Computed values

We ran PBEsol+DMFT on Rh3In2S2 shandite and found that its electronic heat capacity coefficient γ is 8.120 mJ/(mol K²).
We ran PBEsol+DMFT on SrCaPd2CuGe3 in #1 (uniaxially strained by +1% along [001]) and found that its electronic heat capacity coefficient γ is 10.864 mJ/(mol K²).
We ran PBEsol+DMFT on Ta2VFe in #123 and found that its electronic heat capacity coefficient γ is 8.020 mJ/(mol K²).
We ran PBEsol+DMFT on a (0001) film of Ru2IrO6 (film thickness ~8 Å, {111}-oriented with respect to the parent cubic axes, S in place of the outermost O) and found that its electronic heat capacity coefficient γ is 23.103 mJ/(mol K²).
When Co5Ir in #123 is calculated with PBEsol+DMFT, the electronic heat capacity coefficient γ is 75.60 mJ/(mol K²).
When Zr2RuPt3Si4 in P-4m2 (at 10 GPa) is calculated with PBEsol+DMFT, the electronic heat capacity coefficient γ is 7.79 mJ/(mol K²).
We ran PBEsol+DMFT on Sc6RuSe2 in #189 (in the Sc6RuTe2 lattice) and found that its electronic heat capacity coefficient γ is 21.663 mJ/(mol K²).
We ran PBEsol+DMFT on the (101) face of Zr2TiGa2 in #127 (6.6 Å thick film) and found that its electronic heat capacity coefficient γ is 13.045 mJ/(mol K²).
When VZn7 in Fm-3m is calculated with PBEsol+DMFT, the electronic heat capacity coefficient γ is 13.768 mJ/(mol K²).
When Sr2Ru4Si2AsP in #38 (uniaxially strained by -1% along [010]) is calculated with PBEsol+DMFT, the electronic heat capacity coefficient γ is 11.19 mJ/(mol K²).
When the (10-10) face of FeAl6Si2 in #189 (5.8 Å thick film) is calculated with PBEsol+DMFT, the electronic heat capacity coefficient γ is 14.679 mJ/(mol K²).
When RhCo2 in #129 is calculated with PBEsol+DMFT, the electronic heat capacity coefficient γ is 39.36 mJ/(mol K²).